Simulation summary

Within r²SCAN, hexagonal CaPd6Sn (No. 187) is found to have an energy of formation of -0.50 eV/atom.